{"formula": "Mg2Pd5PtB", "sg": "I4mm", "xc": "r²SCAN", "unit cell volume (18 atoms) [Å³]": 262.3}
{"formula": "HfSiO4", "sg": "P-3m1", "xc": "r²SCAN", "unit cell volume [Å³]": 265.7, "number of formula units Z": 2}
{"formula": "TaWC", "sg": "P31m", "xc": "r²SCAN", "unit cell volume (Z = 3) [Å³]": 117.5, "volume per atom [Å³]": 13.06}
{"formula": "Ca₃SeSi₃", "sg": "Cmmm", "xc": "SevenNet-l3i5 (machine-learned potential)", "unit cell volume (Z = 2) [Å³]": 433.8}